VNi4Pt3 in I4/mmm was studied in DFT-r2SCAN (remark: metallic, and in good metals electrons carry most of the heat), where its bulk over shear modulus equals 2.25, its longitudinal sound speed equals 5.00 km/s, its transverse sound speed equals 2.64 km/s, its mean sound speed equals 2.95 km/s, its Debye temperature equals 377 K and its minimum lattice thermal conductivity equals 1.1 W/(m K).
Within DFT-PBEsol, CaMg6Gd in P-6m2 is found to have a net magnetic moment of 0.99 μB per atom.
DyZrSb in I4/mmm was studied in r2SCAN+rVV10, where its quadrupole coupling size (Sb) equals 29.3 MHz and its highest NQR line (Sb) equals 8.78 MHz.
Within DFT-r2SCAN, ScHf4Zr4 in I4/mmm is found to have a states at the Fermi level of 1.39 per eV per atom.
ordered Sc2Se0.5S2.5 in C2/m was studied in r2SCAN + SOC (remark: The undoped crystal's own electrons and holes change the coefficient by 10 μV/K or more up to 10¹⁹ per cm³ at 600 K and up to 10²⁰ at 900 K, and the second set's often at heavier doping and lower temperature too. Those values, of which some even have their sign reversed, hang on the gap, and on giving electrons and holes the same relaxation time. r2SCAN usually makes a gap too narrow. HSE06 gives these bands a gap of 0.95 eV), where its undoped Seebeck coefficient with scattering by density of states (300 K) equals -354 μV/K, its undoped Seebeck coefficient with scattering by density of states (600 K) equals -347 μV/K and its undoped Seebeck coefficient with scattering by density of states (900 K) equals -283 μV/K.
Within r2SCAN+rVV10, Sr8AgBi5 in I-4 is found to have a mean electron effective mass of 2.20 electron masses.
Within r2SCAN+rVV10, MnIn23As8Se23Br in Cm is found to have a largest atomic moment of 4.29 μB, a magnetisation of 0.00 T and a lead of parallel spins over the best other order of -1 meV per magnetic atom.
P on Si's site in BaSi2O5 in C2/c (site 8f at 0.07 0.11 0.77, in the growth that favours it most) was studied in r2SCAN with HSE06 band edges, where its formation energy with Fermi level in mid gap equals 0.60 eV.
Within DFT-r2SCAN, Mg3MoN4 in C2/m is found to have a mean Bader basin volume (Mg) of 5.0 Å³, a mean Bader basin volume (Mo) of 11.0 Å³ and a mean Bader basin volume (N) of 17.8 Å³.
Within DFT-r2SCAN, ScZnGe in P63/mmc is found to have a states at the Fermi level per eV per atom of its element (Sc 3d) of 0.34, a states at the Fermi level per eV per atom of its element (Zn 3d) of 0.007, a states at the Fermi level per eV per atom of its element (Ge 4s) of 0.006 and a states at the Fermi level per eV per atom of its element (Ge 4p) of 0.088.
Within DFT-r2SCAN, Nb4VMo in P-3m1 is found to have a mean Bader charge (Nb) of 0.10 e, a mean Bader charge (V) of 0.35 e and a mean Bader charge (Mo) of -0.76 e.
Within r2SCAN with HSE06 band edges, a H interstitial in α-zirconium tungstate (at the chemical potential limit most favorable to the defect) is found to have a formation energy with Fermi level at valence band top (charge +1) of -2.69 eV, a formation energy with Fermi level at valence band top (charge 0) of 1.41 eV and a formation energy with Fermi level at valence band top (charge -1) of 5.65 eV.
A missing N atom in C18H18Br2N2 in P21/c (in equilibrium with the competing phases the host would decompose into) was studied in r2SCAN+rVV10 with HSE06 band edges (remark: Its formation energy is below zero at every Fermi level, so either the crystal takes up this defect in bulk, or a competing phase that would limit it isn't listed), where its formation energy with Fermi level at valence band top (charge +1) equals -1.47 eV, its formation energy with Fermi level at valence band top (charge 0) equals -0.46 eV and its formation energy with Fermi level at valence band top (charge -1) equals 3.60 eV.
Within DFT-HSE06, Cs2PdH6 in Fm-3m (at 3 GPa) is found to have a theoretical smallest direct gap of 4.184 eV.
Within DFT-r2SCAN, La4Ti3O12 in R-3 (at T = 300 K) is found to have a cubic forces at classical thermal displacements percent of harmonic of 13, a four phonon percent of heat carrying phonons scattering of 12 and a tunnelling percent of conductivity of 23.
Co2FeV3(PO4)6 in P1 was studied in r2SCAN+U, where its site moments (Fe) equals -4.01 μB.
Within DFT-r2SCAN, AgIn3 in P4/mmm is found to have a reflectance (450 nm) of 89 %, a reflectance (550 nm) of 88 %, a reflectance (633 nm) of 88 % and a reflectance (650 nm) of 88 %.
C10H16MnO9S in P21 was studied in r2SCAN+rVV10, where its bulk over shear modulus equals 3.30, its longitudinal sound speed equals 4.00 km/s, its transverse sound speed equals 1.86 km/s, its mean sound speed equals 2.09 km/s, its Debye temperature equals 299 K and its minimum lattice thermal conductivity equals 0.99 W/(m K).
Fr2TaTe3O12 in R-3m was studied in DFT-r2SCAN, where its net magnetic moment equals 0.00 μB per atom.
Within DFT-r2SCAN, Ca2LaAg3 in Cmmm is found to have a volume of 25.9 Å³ per atom.
Within DFT-r2SCAN, SrBiNpO6 in P-31c is found to have a formation energy of -2.44 eV per atom.
Within DFT-PBEsol, the (11-20) CaPtAs surface in P-6m2 (film 8.4 angstroms in thickness) is found to have a surface energy of 1.15 J/m².
Within r2SCAN+U, PbCu2O2 in C2/c (temperature: 300) is found to have a lattice thermal conductivity along c at 300 K by the Boltzmann equation in r2SCAN+U of 2.64 W/(m K).
the (103) tetragonal Ruddlesden–Popper La4310 surface was studied in DFT-r2SCAN, where its surface energy equals 1.38 J/m².